Within LDA, MnFe3PtCo in Pmm2 (remark: doubtful) is found to have a formation energy of -0.03 eV atom⁻¹.

Within TM, CuZn2GaS4 in I-42m is found to have a formation energy of -0.67 eV atom⁻¹.

Within PET-MAD-S 1.6 (machine-learned potential), Pd4Ag2ZnCd in P4/mmm is found to have a formation energy of -0.30 eV atom⁻¹.

Within r2SCAN, MgPdBi in F-43m is found to have a formation energy of -0.50 eV atom⁻¹.

Within r2SCAN, ScWCu2C in C2/m is found to have a formation energy of -0.22 eV atom⁻¹.

Y2PdTe in Cmcm was studied in r2SCAN+rVV10, where its formation energy equals -1.20 eV atom⁻¹.

La2NiSi in R3m was studied in r2SCAN, where its formation energy equals -0.57 eV atom⁻¹.

Within r2SCAN+rVV10, CuSb2Xe2F16 in P21/c is found to have a formation energy of -1.90 eV atom⁻¹.

YNiSb in F-43m was studied in vdW-DF-cx, where its formation energy equals -0.94 eV atom⁻¹.

Within HSEsol, YbAl2 in Fd-3m is found to have a formation energy of -0.39 eV atom⁻¹.

Within HSE06, RuAs4 in C2221 is found to have a formation energy of -0.35 eV atom⁻¹.

NbF4 in I4/mmm was studied in r2SCAN+rVV10, where its formation energy equals -3.25 eV atom⁻¹.